Calculated properties

Task: estimate the r2SCAN meta-GGA result for Ba3RhAs3 (Cmce).
Answer: cell volume V 1783 Å³ and number of formula units Z 8

Task: estimate the DFT-LDA result for monoclinic niobium mercury iodide (NbHgI4) (C2/m, No. 12) (remark: doubtful: it relaxed to a cell whose proportions differ from the given one's by over 8%).
Answer: cell volume V 381.7 Å³ and number of formula units Z 2

Q: What does PET-MAD-S 1.6+D3(BJ) (machine-learned potential) give for Hf2SSe3 (P3m1)?
A: The cell volume V is 146.1 Å³ and the number of formula units Z is 1.

Task: estimate the r2SCAN meta-GGA result for trigonal bismuth copper telluride (BiCuTe2) (P3m1, No. 156).
Answer: cell volume V (Z = 1) 118.5 Å³ and volume per atom 29.63 Å³